PBEsol run on WTiSiGe3 (C2, no. 5) finished: unit cell volume (12 atoms) = 177.8 Å³
PBE run on rock-salt thallium(I) chloride (Fm-3m, no. 225) finished: unit cell volume = 277.5 Å³, number of formula units Z = 4
PBEsol run on β-tridymite silica finished: unit cell volume (12 atoms) = 205.4 Å³
r2SCAN run on NaMnAlAs2 (I-4m2, no. 119) finished: unit cell volume (Z = 2) = 219.4 Å³
PW91 run on Au5Sn (R32) finished: unit cell volume (hexagonal axes, Z = 3) = 337.8 Å³
vdW-DF2 run on ZrTiS2Se2 (P2/m, no. 10) finished: unit cell volume = 149.2 Å³, number of formula units Z = 1
r2SCAN run on Y2TaN3O (Immm, no. 71) finished: unit cell volume (14 atoms) = 189.7 Å³
r2SCAN run on TaNbO5 (P2_1/m, no. 11) finished: unit cell volume (Z = 2) = 195.0 Å³
r2SCAN run on CuVN2 (I-42d, no. 122) finished: unit cell volume (16 atoms) = 173.8 Å³, volume per atom = 10.86 Å³
PET-OMAD-S (machine-learned potential) run on B3AlPSb3 (R3m, no. 160) finished: unit cell volume (hexagonal axes) = 440.0 Å³, number of atoms in the cell = 24
SCAN run on GaN (gallium nitride) finished: unit cell volume (Z = 2) = 45.59 Å³, volume per atom = 11.40 Å³
PBE run on Ba3SiSe (Pm-3m, no. 221) finished: unit cell volume (5 atoms) = 232.4 Å³
r2SCAN run on ZnAl2Se4 (zinc aluminum selenide) (I-4, no. 82) finished: unit cell volume = 338.4 Å³, number of atoms in the cell = 14
LDA run on La4In5S13 (Pbam) finished: unit cell volume = 995.6 Å³, number of atoms in the cell = 44, volume per atom = 22.63 Å³
r2SCAN-L run on Mg3NiPd2Ga3 (P-62m, no. 189) finished: unit cell volume = 141.8 Å³, number of atoms in the cell = 9, volume per atom = 15.76 Å³
TM run on AlGaPSb (Pmc2_1, no. 26) finished: unit cell volume = 192.4 Å³, number of atoms in the cell = 8
HSE06 run on ScTiGeN (P-3m1) finished: unit cell volume = 111.3 Å³, number of formula units Z = 2
r2SCAN run on SrMgIn (Pnma, no. 62) finished: unit cell volume (12 atoms) = 366.5 Å³, volume per atom = 30.54 Å³
r2SCAN run on Zr2CoSn2 (C2/m, no. 12) finished: unit cell volume (20 atoms) = 403.2 Å³, volume per atom = 20.16 Å³
optB88-vdW run on cubic potassium bismuthide finished: unit cell volume (16 atoms) = 623.9 Å³
r2SCAN run on Ba3Ni2O7 (I4/mmm, no. 139) finished: unit cell volume (Z = 2) = 324.0 Å³, volume per atom = 13.50 Å³
LC-ωPBE run on BaCu2S2 (I4_1/amd, no. 141) finished: unit cell volume (20 atoms) = 498.7 Å³
PET-OMat-S (machine-learned potential) run on ZrTiNbAu (Cmm2, no. 35) finished: unit cell volume = 150.1 Å³, number of atoms in the cell = 8
HSE06 run on AlB3N3As (R3m, no. 160) finished: unit cell volume (hexagonal axes) = 212.6 Å³, number of formula units Z = 3, volume per atom = 8.858 Å³
HSEsol run on orthorhombic InS (Pnnm) finished: unit cell volume (Z = 4) = 188.2 Å³
r2SCAN+rVV10 run on Cu2Pd3Te4 (P2_1/c, no. 14) finished: unit cell volume = 367.9 Å³, number of atoms in the cell = 18
r2SCAN run on AgCu5 (P4/mmm, no. 123) finished: unit cell volume = 74.79 Å³, number of atoms in the cell = 6
PBEsol run on PdAgO2 (Pmna) finished: unit cell volume = 106.1 Å³, number of formula units Z = 2
r2SCAN run on Cu2ZnSiTe3S (Cm, no. 8) finished: unit cell volume (Z = 2) = 386.7 Å³, volume per atom = 24.17 Å³
r2SCAN+U run on Mo4O11 (Pc, no. 7) finished: unit cell volume = 1847 Å³, number of atoms in the cell = 120
r2SCAN+U+rVV10 run on TlCdFe2Cl8 (P1) finished: unit cell volume = 328.0 Å³, number of formula units Z = 1
PBEsol run on PbCu2O2 (I4_1/amd, no. 141) finished: unit cell volume = 293.9 Å³, number of formula units Z = 4, volume per atom = 14.70 Å³